According to r2SCAN, cubic CoPt7 in Fm-3m has an electronic density of states N(E_F) with SO coupling of 0.96 per eV per atom and an E_coh with spin-orbit coupling of 5.16 eV per atom.
At the r2SCAN level, monoclinic PtCuAl in C2/m shows an electronic density of states N(E_F) with SO coupling of 0.35 per eV per atom and an E_coh with spin-orbit coupling of 4.88 eV per atom.